Within r²SCAN+U, triclinic FeAl2SnO6 (space group #1) is found to have a nearest neighbours (Al–O) of 1.85 Å, a nearest neighbours (Fe–O) of 2.02 Å and a nearest neighbours (Sn–O) of 2.02 Å.
rhombohedral Ge2SeI2 (space group #166) was studied in r²SCAN+rVV10, where its nearest neighbours (Ge–Se) equals 2.83 Å and its nearest neighbours (Ge–I) equals 2.99 Å.
tetragonal CeNiPN (space group #129) was studied in DFT (r2SCAN), where its nearest neighbours (P–N) equals 1.72 Å, its nearest neighbours (Ni–P) equals 2.22 Å and its nearest neighbours (Ce–N) equals 2.41 Å.
orthorhombic Rb2Ga2O(OH)6 (space group #41) was studied in DFT (r2SCAN), where its nearest neighbours (O–H) equals 0.97 Å, its nearest neighbours (Ga–O) equals 1.80 Å and its nearest neighbours (Rb–O) equals 2.85 Å.
Within r²SCAN+U, rhombohedral Ba4LuMn3O12 (space group #166) is found to have a nearest neighbours (Mn–O) of 1.84 Å, a nearest neighbours (Lu–O) of 2.16 Å and a nearest neighbours (Ba–O) of 2.84 Å.
FrCuCrTe3 (space group P21/m) was studied in r²SCAN+rVV10, where its nearest neighbours (Cu–Te) equals 2.59 Å, its nearest neighbours (Cr–Te) equals 2.73 Å and its nearest neighbours (Fr–Te) equals 3.83 Å.